r2SCAN gives KNa2Cu3P2 (R-3m) a total magnetic moment of 0.00 μB per formula unit.

r2SCAN+U predicts that Mn7YO12 (No. 204) has a total spin moment of 28.0 μB per formula unit.

r2SCAN predicts that MgHf5TiTaN10 (Cm) has a magnetic moment of 0.00 μB/formula unit.

r2SCAN predicts that LiNbO3-type SnMnO3 has a net magnetisation of 0.00 μB per formula unit.

revTPSS gives Al3Co2Mn (No. 139) (remark: another spin order may be lower) a total spin moment of 1.63 μB per formula unit.

r2SCAN predicts that ScB2C (No. 65) has a magnetic moment of 0.00 μB per formula unit.

r2SCAN predicts that In6SrBa4 (No. 187) has a total spin moment of 0.00 μB/formula unit.

r2SCAN+rVV10 predicts that PuLa2Rb3Te6 (No. 12) has a magnetic moment of 5.00 μB per formula unit.

MS-B86bl gives Fe3Mn (No. 123) (remark: other calculations of this phase find no net moment) a total spin moment per formula unit of 7.38 μB.

r2SCAN gives Zn4NaSb3 (No. 194) a net magnetic moment per f.u. of 0.00 Bohr magnetons.

r2SCAN predicts that NiPdSi (P-62m) has a magnetic moment of 0.00 μB/formula unit.

r2SCAN+rVV10 predicts that Bi2(SeO3)2(SeO4) (C2/c) has a net magnetic moment of 0.00 μB/formula unit.

r2SCAN predicts that V3MgCu4KO13 (No. 11) has a total spin moment per formula unit of 0.00 μB.

HSE06 gives TaFeNi2O6 (No. 146) a total spin moment per formula unit of 1.0 μB.

r2SCAN+rVV10 predicts that Cs2Hg3I8·H2O (No. 8) has a net magnetic moment of 0.00 μB per formula unit.

AM05 predicts that linnaeite (Co3S4) has a magnetic moment of 0.00 μB/formula unit.

r2SCAN gives InSbSe (Pnma) a net magnetic moment of 0.00 μB per formula unit.

PBE gives Tl2LaSr (No. 225) a total spin moment of 0.00 μB/formula unit.

r2SCAN gives NiPt2W (No. 123) (remark: another spin order may be lower) a magnetic moment per formula unit of 1.83 μB.

r2SCAN+U+rVV10 gives InMnKBr4 (No. 11) a total spin moment of 0.00 μB/formula unit.

r2SCAN predicts that CaIrFeGe2 (I-4m2) (remark: other calculations of this phase find no net moment) has a net moment of 1.77 μB/formula unit.

PBEsol gives Ni3Pd2PtMn2 (No. 25) (remark: another spin order may be lower) a magnetic moment of 9.22 μB per formula unit.

PW91 predicts that K4CuCrS4 (I222) (remark: another spin order may be lower) has a net moment per formula unit of 3.0 μB.

r2SCAN+rVV10 gives CrNaBr3 (No. 2) a magnetic moment of 0.00 μB per formula unit.

r2SCAN+rVV10 gives Rb2LiVI6 (C2/m) (remark: the magnetic order is undecided) a net magnetic moment of 0.00 μB/formula unit.

r2SCAN+U gives GaMnCoO4 (No. 91) a net moment of 1.00 μB/formula unit.

r2SCAN gives K3Br2Cl (I4/mmm) a total spin moment per formula unit of 0.00 μB.

HSE06 gives cubic perovskite SrCsCl3 a net moment per formula unit of 0.00 μB.

r2SCAN predicts that Ga2Zn2S5 (No. 5) has a net moment of 0.00 μB/formula unit.

r2SCAN+rVV10 predicts that Ag3Ru2As5 (No. 62) has a net magnetic moment per f.u. of 0.00 Bohr magnetons.

r2SCAN+rVV10 predicts that Be4MgSe5 (No. 36) has a total spin moment per formula unit of 0.00 μB.

r2SCAN+rVV10 gives Sn2Zn2Sb3As (No. 5) a magnetic moment of 0.00 μB/formula unit.